First-principles data

Mg4Sb2O9 (space group P-3c1) / HSE06 hybrid DFT / κL along a at room temperature (HSE06, BTE): 9.76 W/(m K) / lattice thermal conductivity κb at room temperature from HSE06 BTE calculations: 9.76 W/(m K) / κL along c at room temperature (HSE06, phonon BTE): 10.31 W/(m K) / κ-weighted median phonon MFP (HSE06, BTE, 300 K): 62.5 nm / mean lattice contribution to the thermal conductivity at room temperature with all elements monoisotopic (Boltzmann equation, HSE06): 10.08 W/(m K) / four-phonon scattering rate normalized to the total rate for heat-carrying phonons at room temperature (BTE at the HSE06 level): 2.5 %
AuScSe2 (space group R-3m) / HSE06 hybrid DFT / κL along a at room temperature (HSE06, BTE): 4.33 W/(m K) / lattice thermal conductivity κb at room temperature from HSE06 BTE calculations: 4.33 W/(m K) / κL along c at room temperature (HSE06, phonon BTE): 7.33 W/(m K) / κ-weighted median phonon MFP (HSE06, BTE, 300 K): 41.6 nm / mean lattice contribution to the thermal conductivity at room temperature with all elements monoisotopic (Boltzmann equation, HSE06): 5.36 W/(m K) / four-phonon scattering rate normalized to the total rate for heat-carrying phonons at room temperature (BTE at the HSE06 level): 12.5 %
MgCd2ZnSe4 (space group I-4) / HSE06 hybrid DFT / κL along a at room temperature (HSE06, BTE): 6.28 W/(m K) / lattice thermal conductivity κb at room temperature from HSE06 BTE calculations: 6.28 W/(m K) / κL along c at room temperature (HSE06, phonon BTE): 5.65 W/(m K) / κ-weighted median phonon MFP (HSE06, BTE, 300 K): 163.4 nm / mean lattice contribution to the thermal conductivity at room temperature with all elements monoisotopic (Boltzmann equation, HSE06): 6.21 W/(m K) / four-phonon scattering rate normalized to the total rate for heat-carrying phonons at room temperature (BTE at the HSE06 level): 15.8 %
ilmenite magnesium metastannate / HSE06 hybrid DFT / κL along a at room temperature (HSE06, BTE): 13.22 W/(m K) / lattice thermal conductivity κb at room temperature from HSE06 BTE calculations: 13.22 W/(m K) / κL along c at room temperature (HSE06, phonon BTE): 12.02 W/(m K) / κ-weighted median phonon MFP (HSE06, BTE, 300 K): 85.7 nm / mean lattice contribution to the thermal conductivity at room temperature with all elements monoisotopic (Boltzmann equation, HSE06): 13.11 W/(m K) / Γ_4ph/Γ_total of heat-carrying phonons (HSE06, 300 K): 3.96 % [experiment: MgSnO3 (phase not stated): thermal conductivity 0.0761 W/(cm K) (317.3 K, bulk density 5.18 g/cm3, water absorption 0.26%)]
Ba2Cu3O5 (space group Cmmm) / HSE06 hybrid DFT (remark: without scattering by spins) / κL along a at room temperature (HSE06, BTE): 6.73 W/(m K) / lattice thermal conductivity κb at room temperature from HSE06 BTE calculations: 5.07 W/(m K) / κL along c at room temperature (HSE06, phonon BTE): 3.15 W/(m K) / mean lattice contribution to the thermal conductivity at room temperature with all elements monoisotopic (Boltzmann equation, HSE06): 5.00 W/(m K) / largest principal value of the lattice thermal conductivity tensor at room temperature (HSE06, phonon BTE): 6.73 W/(m K)
CaV3O7 (space group Pnma) / HSE06 hybrid DFT (remark: without scattering by spins) / κL along a at room temperature (HSE06, BTE): 2.16 W/(m K) / lattice thermal conductivity κb at room temperature from HSE06 BTE calculations: 6.54 W/(m K) / κL along c at room temperature (HSE06, phonon BTE): 6.14 W/(m K) / mean lattice contribution to the thermal conductivity at room temperature with all elements monoisotopic (Boltzmann equation, HSE06): 5.01 W/(m K) / largest principal value of the lattice thermal conductivity tensor at room temperature (HSE06, phonon BTE): 6.54 W/(m K)